Simulation summary

r2SCAN+rVV10 predicts that 4H-SnS2 has a root mean square atomic displacement (Sn, ∥ c, 298 K) of 0.151 Å, a u_rms of Sn perpendicular to c at 298 K of 0.078 Å, a root mean square atomic displacement (S, ∥ c, 298 K) of 0.135 Å and a u_rms of S perpendicular to c at 298 K of 0.093 Å.
DFT (r2SCAN) predicts that SiB3 [Imma] has an RMS atomic displacement (Si, a axis, 298 K) of 0.074 Å, a root mean square displacement (RMSD) of Si along the crystallographic b axis at 298 K of 0.057 Å, a root mean square atomic displacement (Si, ∥ c, 298 K) of 0.061 Å, an RMS atomic displacement (B, a axis, 298 K) of 0.061 Å, a root mean square displacement (RMSD) of B along the crystallographic b axis at 298 K of 0.061 Å and a root mean square atomic displacement (B, ∥ c, 298 K) of 0.061 Å.
r2SCAN+U predicts that Sr3YCr2O8 [P1] has an RMS atomic displacement (Sr, a axis, 298 K) of 0.077 Å, a root mean square displacement (RMSD) of Sr along the crystallographic b axis at 298 K of 0.078 Å, a root mean square atomic displacement (Sr, ∥ c, 298 K) of 0.065 Å, an RMS atomic displacement (Y, a axis, 298 K) of 0.074 Å, a root mean square displacement (RMSD) of Y along the crystallographic b axis at 298 K of 0.077 Å and a root mean square atomic displacement (Y, ∥ c, 298 K) of 0.065 Å.
r2SCAN+rVV10 gives orthorhombic BaYAgTe2Se [Cmcm] an RMS atomic displacement (Se, a axis, 298 K) of 0.097 Å, a root mean square displacement (RMSD) of Se along the crystallographic b axis at 298 K of 0.108 Å and a root mean square atomic displacement (Se, ∥ c, 298 K) of 0.095 Å.
r2SCAN+rVV10 predicts that rhombohedral Ba3YInS6 [R-3c] has a root mean square atomic displacement (S, ∥ c, 298 K) of 0.092 Å and a u_rms of S perpendicular to c at 298 K of 0.100 Å.
DFT (r2SCAN) predicts that kagome Fe3Sn2 [R-3m] has a root mean square atomic displacement (Fe, ∥ c, 298 K) of 0.090 Å, a u_rms of Fe perpendicular to c at 298 K of 0.087 Å, a root mean square atomic displacement (Sn, ∥ c, 298 K) of 0.091 Å and a u_rms of Sn perpendicular to c at 298 K of 0.084 Å.
DFT (r2SCAN) gives monoclinic Ti3Ta2C4 [C2/m] an RMS atomic displacement (C, a axis, 298 K) of 0.059 Å, a root mean square displacement (RMSD) of C along the crystallographic b axis at 298 K of 0.057 Å and a root mean square atomic displacement (C, ∥ c, 298 K) of 0.059 Å.
r2SCAN+rVV10 predicts that 1T-HfS2 [P-3m1] has a root mean square atomic displacement (Hf, ∥ c, 298 K) of 0.121 Å, a u_rms of Hf perpendicular to c at 298 K of 0.075 Å, a root mean square atomic displacement (S, ∥ c, 298 K) of 0.099 Å and a u_rms of S perpendicular to c at 298 K of 0.085 Å.